Task: estimate the r²SCAN result for a neutral V$_{N}$ center in cadmium hafnium nitride CdHf$_6$N$_4$ in Cmcm.
Answer: change of the net moment by a vacancy 0.00 μB

Q: What does r²SCAN+rVV10 give for C$_5$H$_6$ClCrNO$_3$ in Cc?
A: The electrons per atom (filled shells, C 2p) is 2.8, the band centre from the valence band top (filled shells, C 2p) is -4.13 eV, the electrons per atom (filled shells, O 2p) is 4.6, the band centre from the valence band top (filled shells, O 2p) is -1.74 eV, the electrons per atom (filled shells, Cl 3p) is 5.4 and the band centre from the valence band top (filled shells, Cl 3p) is -1.47 eV.